{"compound": "Fr2LiRh3F12", "space_group": "R-3m, no. 166", "method": "r2SCAN shifted to the HSE06 gap", "refractive index n (λ → ∞)": 1.73, "ion-clamped dielectric constant": 3.00, "n at 589 nm": 1.78, "Δn (long-wavelength limit)": 0.053, "birefringence (λ = 589 nm)": 0.089, "V_d": 18}
{"compound": "C7H17NO7S", "space_group": "P-1, no. 2", "method": "r2SCAN+rVV10 shifted to the HSE06 gap", "refractive index n (λ → ∞)": 1.59, "ion-clamped dielectric constant": 2.52, "n at 589 nm": 1.60, "Δn (long-wavelength limit)": 0.019, "birefringence (λ = 589 nm)": 0.019, "V_d": 80}
{"compound": "Rb2Pa2O5F2", "space_group": "I4/mmm, no. 139", "method": "r2SCAN shifted to the HSE06 gap", "refractive index n (λ → ∞)": 1.75, "ion-clamped dielectric constant": 3.06, "n at 589 nm": 1.78, "Δn (long-wavelength limit)": 0.080, "birefringence (λ = 589 nm)": 0.088, "V_d": 37}
{"compound": "PbVO2(SeO3)F", "space_group": "Pbca", "method": "r2SCAN shifted to the HSE06 gap", "refractive index n (λ → ∞)": 2.07, "ion-clamped dielectric constant": 4.29, "n at 589 nm": 2.14, "Δn (long-wavelength limit)": 0.155, "birefringence (λ = 589 nm)": 0.181, "V_d": 21}
{"compound": "KEuCuH4", "space_group": "P21/m, no. 11", "method": "r2SCAN shifted to the HSE06 gap", "refractive index n (λ → ∞)": 2.01, "ion-clamped dielectric constant": 4.03, "n at 589 nm": 2.28, "Δn (long-wavelength limit)": 0.150, "birefringence (λ = 589 nm)": 0.339, "energy at which direct absorption first reaches 1 per micrometre [eV]": 2.24}
{"compound": "CsNaCeF6", "space_group": "P-31c, no. 163", "method": "r2SCAN shifted to the HSE06 gap", "refractive index n (λ → ∞)": 1.43, "ion-clamped dielectric constant": 2.03, "n at 589 nm": 1.44, "Δn (long-wavelength limit)": 0.015, "birefringence (λ = 589 nm)": 0.016, "V_d": 48}
{"compound": "Ni2(SeO3)F2", "space_group": "Pnma, no. 62", "method": "r2SCAN+U shifted to the HSE06 gap", "refractive index n (λ → ∞)": 1.83, "ion-clamped dielectric constant": 3.34, "n at 589 nm": 1.86, "Δn (long-wavelength limit)": 0.112, "birefringence (λ = 589 nm)": 0.122, "V_d": 39}
{"compound": "YCoTeO6", "space_group": "P-31c, no. 163", "method": "r2SCAN+U shifted to the HSE06 gap", "refractive index n (λ → ∞)": 1.99, "ion-clamped dielectric constant": 3.96, "n at 589 nm": 2.03, "Δn (long-wavelength limit)": 0.087, "birefringence (λ = 589 nm)": 0.098, "V_d": 33}
{"compound": "BaCu6Ge2S8", "space_group": "Pbcm, no. 57", "method": "r2SCAN shifted to the HSE06 gap", "refractive index n (λ → ∞)": 2.70, "ion-clamped dielectric constant": 7.31, "n at 589 nm": 3.08, "Δn (long-wavelength limit)": 0.080, "birefringence (λ = 589 nm)": 0.164, "energy at which direct absorption first reaches 1 per micrometre [eV]": 2.13}
{"compound": "CsCuH2", "space_group": "R-3m, no. 166", "method": "r2SCAN shifted to the HSE06 gap", "refractive index n (λ → ∞)": 2.16, "ion-clamped dielectric constant": 4.68, "n at 589 nm": 2.47, "Δn (long-wavelength limit)": 0.056, "birefringence (λ = 589 nm)": 0.115, "energy at which direct absorption first reaches 1 per micrometre [eV]": 1.81}
{"compound": "Cs6CdF8", "space_group": "R-3, no. 148", "method": "r2SCAN shifted to the HSE06 gap", "refractive index n (λ → ∞)": 1.54, "ion-clamped dielectric constant": 2.37, "n at 589 nm": 1.55, "Δn (long-wavelength limit)": 0.003, "birefringence (λ = 589 nm)": 0.003, "V_d": 72}
{"compound": "C8H18Cu2I2N2", "space_group": "P21/c", "method": "r2SCAN+rVV10 shifted to the HSE06 gap", "refractive index n (λ → ∞)": 1.76, "ion-clamped dielectric constant": 3.10, "n at 589 nm": 1.80, "Δn (long-wavelength limit)": 0.039, "birefringence (λ = 589 nm)": 0.045, "V_d": 32}
{"compound": "MnScO3", "space_group": "P21/c, no. 14", "method": "r2SCAN+U shifted to the HSE06 gap", "refractive index n (λ → ∞)": 2.25, "ion-clamped dielectric constant": 5.05, "n at 589 nm": 2.40, "Δn (long-wavelength limit)": 0.194, "birefringence (λ = 589 nm)": 0.261, "energy at which direct absorption first reaches 1 per micrometre [eV]": 2.50}
{"compound": "K2CuBr2Cl", "space_group": "Cmcm, no. 63", "method": "r2SCAN+rVV10 shifted to the HSE06 gap", "refractive index n (λ → ∞)": 1.69, "ion-clamped dielectric constant": 2.86, "n at 589 nm": 1.72, "Δn (long-wavelength limit)": 0.050, "birefringence (λ = 589 nm)": 0.053, "V_d": 29}
{"compound": "GaH4Br", "space_group": "P1, no. 1", "method": "r2SCAN+rVV10 shifted to the HSE06 gap", "refractive index n (λ → ∞)": 1.89, "ion-clamped dielectric constant": 3.57, "n at 589 nm": 1.98, "Δn (long-wavelength limit)": 0.237, "birefringence (λ = 589 nm)": 0.284, "V_d": 14}
{"compound": "C14H11NO2", "space_group": "P-1, no. 2", "method": "r2SCAN+rVV10 shifted to the HSE06 gap", "refractive index n (λ → ∞)": 1.88, "ion-clamped dielectric constant": 3.55, "n at 589 nm": 1.97, "Δn (long-wavelength limit)": 0.577, "birefringence (λ = 589 nm)": 0.709, "V_d": 12}
{"compound": "La2Mo2O7", "space_group": "I41/a, no. 88", "method": "r2SCAN+U shifted to the HSE06 gap", "refractive index n (λ → ∞)": 2.44, "ion-clamped dielectric constant": 5.97, "n at 589 nm": 2.32, "Δn (long-wavelength limit)": 0.008, "birefringence (λ = 589 nm)": 0.112, "energy at which direct absorption first reaches 1 per micrometre [eV]": 1.35}
{"compound": "KIrHCl6", "space_group": "P1, no. 1", "method": "r2SCAN+rVV10 shifted to the HSE06 gap", "refractive index n (λ → ∞)": 2.09, "ion-clamped dielectric constant": 4.38, "Δn (long-wavelength limit)": 0.449, "birefringence (λ = 589 nm)": 0.679, "energy at which direct absorption first reaches 1 per micrometre [eV]": 1.84}
{"compound": "Cs2TlZrOF5", "space_group": "I4mm, no. 107", "method": "r2SCAN shifted to the HSE06 gap+SOC", "refractive index n (λ → ∞)": 1.66, "ion-clamped dielectric constant": 2.77, "n at 589 nm": 1.69, "Δn (long-wavelength limit)": 0.105, "birefringence (λ = 589 nm)": 0.117, "V_d": 38}
{"compound": "NdB3O6", "space_group": "C2/c", "lab value": "refractive index 1.8 (at 589 nm, greatest principal value)", "method": "r2SCAN shifted to the HSE06 gap", "refractive index n (λ → ∞)": 1.73, "ion-clamped dielectric constant": 3.01, "n at 589 nm": 1.75, "Δn (long-wavelength limit)": 0.074, "birefringence (λ = 589 nm)": 0.077, "V_d": 70}
{"compound": "SrCrSi4O10", "space_group": "P4/ncc, no. 130", "method": "r2SCAN+U shifted to the HSE06 gap", "refractive index n (λ → ∞)": 1.60, "ion-clamped dielectric constant": 2.56, "n at 589 nm": 1.62, "Δn (long-wavelength limit)": 0.008, "birefringence (λ = 589 nm)": 0.011, "V_d": 60}
{"compound": "Mg3In2S6", "space_group": "R3, no. 146", "method": "r2SCAN+rVV10 shifted to the HSE06 gap", "refractive index n (λ → ∞)": 2.14, "ion-clamped dielectric constant": 4.57, "n at 589 nm": 2.23, "Δn (long-wavelength limit)": 0.017, "birefringence (λ = 589 nm)": 0.021, "energy at which direct absorption first reaches 1 per micrometre [eV]": 3.18}
{"compound": "GaAlS3", "space_group": "Pnma, no. 62", "method": "r2SCAN shifted to the HSE06 gap", "refractive index n (λ → ∞)": 2.30, "ion-clamped dielectric constant": 5.30, "n at 589 nm": 2.39, "Δn (long-wavelength limit)": 0.019, "birefringence (λ = 589 nm)": 0.025, "V_d": 22}
{"compound": "RbNb2PSe10", "space_group": "Pc", "method": "r2SCAN+rVV10 shifted to the HSE06 gap", "refractive index n (λ → ∞)": 2.70, "ion-clamped dielectric constant": 7.28, "n at 589 nm": 2.97, "Δn (long-wavelength limit)": 0.248, "birefringence (λ = 589 nm)": 0.349, "energy at which direct absorption first reaches 1 per micrometre [eV]": 1.82}
{"compound": "AgAlSe2", "space_group": "R-3m", "lab value": "AgAlSe2 (chalcopyrite, I-42d): refractive index 2.47", "method": "r2SCAN shifted to the HSE06 gap", "refractive index n (λ → ∞)": 2.64, "ion-clamped dielectric constant": 6.95, "n at 589 nm": 2.89, "Δn (long-wavelength limit)": 0.268, "birefringence (λ = 589 nm)": 0.261, "energy at which direct absorption first reaches 1 per micrometre [eV]": 2.21}
{"compound": "CsLi2ScI6", "space_group": "R-3", "method": "r2SCAN shifted to the HSE06 gap+SOC", "refractive index n (λ → ∞)": 1.89, "ion-clamped dielectric constant": 3.56, "n at 589 nm": 1.96, "Δn (long-wavelength limit)": 0.027, "birefringence (λ = 589 nm)": 0.042, "V_d": 14}
{"compound": "Sr3Sc2IrO9", "space_group": "P-3m1, no. 164", "method": "r2SCAN shifted to the HSE06 gap", "refractive index n (λ → ∞)": 2.38, "ion-clamped dielectric constant": 5.68, "n at 589 nm": 3.96, "Δn (long-wavelength limit)": 0.129, "birefringence (λ = 589 nm)": 1.823, "energy at which direct absorption first reaches 1 per micrometre [eV]": 1.95}
{"compound": "Ca2InCl5", "space_group": "Cmcm, no. 63", "method": "r2SCAN+rVV10 shifted to the HSE06 gap", "refractive index n (λ → ∞)": 1.81, "ion-clamped dielectric constant": 3.27, "n at 589 nm": 1.86, "Δn (long-wavelength limit)": 0.025, "birefringence (λ = 589 nm)": 0.026, "V_d": 25}
{"compound": "Rb2PmBiS4", "space_group": "P2/m, no. 10", "method": "r2SCAN+rVV10 shifted to the HSE06 gap", "refractive index n (λ → ∞)": 2.43, "ion-clamped dielectric constant": 5.90, "n at 589 nm": 2.61, "Δn (long-wavelength limit)": 0.186, "birefringence (λ = 589 nm)": 0.260, "V_d": 9.8}
{"compound": "MgZnTeSe", "space_group": "R3m, no. 160", "method": "r2SCAN+rVV10 shifted to the HSE06 gap", "refractive index n (λ → ∞)": 2.41, "ion-clamped dielectric constant": 5.82, "n at 589 nm": 2.58, "Δn (long-wavelength limit)": 0.053, "birefringence (λ = 589 nm)": 0.090, "energy at which direct absorption first reaches 1 per micrometre [eV]": 2.61}
{"compound": "C14H26N2O12Zn", "space_group": "P-1", "method": "r2SCAN+rVV10 shifted to the HSE06 gap", "refractive index n (λ → ∞)": 1.66, "ion-clamped dielectric constant": 2.76, "n at 589 nm": 1.69, "Δn (long-wavelength limit)": 0.325, "birefringence (λ = 589 nm)": 0.363, "V_d": 29}
{"compound": "BiCu2GaSe4", "space_group": "I-42m, no. 121", "method": "r2SCAN shifted to the HSE06 gap+SOC", "refractive index n (λ → ∞)": 3.29, "ion-clamped dielectric constant": 10.8, "n at 589 nm": 3.13, "Δn (long-wavelength limit)": 0.216, "birefringence (λ = 589 nm)": 0.621, "energy at which direct absorption first reaches 1 per micrometre [eV]": 1.29}